Simulation summary

Task: estimate the PBEsol+U result for tetragonal SrSnO3 (space group I4/mcm).
Answer: unit-cell volume (Z = 4) 269.1 Å³

Task: estimate the rSCAN result for LaZn (space group Pm-3m).
Answer: unit cell volume 52.88 Å³ and number of atoms in the cell 2

Q: What does DFT-r2SCAN give for ordered SrHgSe<sub>0.125</sub>S<sub>1.875</sub> (space group P1, triclinic)?
A: The cell volume V is 979.2 Å³ and the number of atoms in the cell is 32.

Task: estimate the r2SCAN+U result for CoMn<sub>2</sub>O<sub>6</sub>H (space group Pmn2<sub>1</sub>, orthorhombic).
Answer: cell volume (Z = 2) 166.6 Å³ and volume per atom 8.330 Å³

Task: estimate the DFT-PBEsol result for Sn<sub>3</sub>TiS<sub>6</sub>Se<sub>2</sub> (space group Cm, monoclinic).
Answer: unit-cell volume 555.3 Å³, number of formula units Z 2 and volume per atom 23.14 Å³

Q: What does DFT-PBEsol give for Pt7Ge3Si (space group P-6m2)?
A: The unit cell volume (11 atoms) is 172.1 Å³.

Task: estimate the PET-OMAD-S (machine-learned potential) result for RbKC2 (space group Pmm2).
Answer: conventional cell volume 205.9 Å³ and number of formula units Z 2

Task: estimate the r2SCAN+rVV10 result for CrSCl (space group I4<sub>1</sub>md, tetragonal).
Answer: cell volume V (24 atoms) 469.4 Å³

Task: estimate the DFT-r2SCAN result for Cu<sub>2</sub>PbO<sub>2</sub> (space group C2/c, monoclinic).
Answer: unit cell volume 300.6 Å³ and number of formula units Z 4

Q: What does MACE-MPA-0 (machine-learned potential) give for Nb<sub>2</sub>HfC<sub>3</sub> (space group P-3m1, trigonal)?
A: The volume of the conventional unit cell (6 atoms) is 70.39 Å³.

Q: What does DFT-r2SCAN give for Cu<sub>2</sub>Ba<sub>4</sub>O<sub>7</sub> (space group P2<sub>1</sub>/c, monoclinic)?
A: The cell volume V (Z = 2) is 417.0 Å³ and the volume per atom is 16.04 Å³.

Q: What does MACE-MPA-0 (machine-learned potential) give for NiMgO<sub>2</sub> (space group C2/m, monoclinic) (remark: not the ground state)?
A: The cell volume is 77.50 Å³ and the number of formula units Z is 2.

Task: estimate the DFT-HSE06 result for ordered Cs<sub>1.5</sub>Rb<sub>1.5</sub>Bi (space group P3m1, trigonal).
Answer: volume of the unit cell 445.1 Å³ and number of atoms in the cell 8

Q: What does DFT-r2SCAN give for Ir<sub>13</sub>Fe<sub>3</sub> (space group Im-3m, cubic)?
A: The unit cell volume (Z = 2) is 445.1 Å³ and the volume per atom is 13.91 Å³.

Q: What does DFT-r2SCAN give for PbCd5O4(BO3)2 (space group Pnma)?
A: The unit cell volume is 910.1 Å³ and the number of atoms in the cell is 72.

Task: estimate the DFT-PBEsol result for LiY<sub>3</sub>La<sub>2</sub>S<sub>8</sub> (space group P1, triclinic).
Answer: unit cell volume (Z = 1) 290.9 Å³